Calculated properties

| Crystal | Space group | Case | Functional | Result |
|---|---|---|---|---|
| orthorhombic YInS₃ | #36 | keeping the ScInS₃ lattice | r2SCAN+D3(BJ) | lowest Γ-point phonon frequency excluding acoustic modes (imaginary reported as negative) 38.00 1/cm |
| orthorhombic Cs₂P₂S₆ | #71 | - | HSE06 | calculated energy gap 2.91 eV |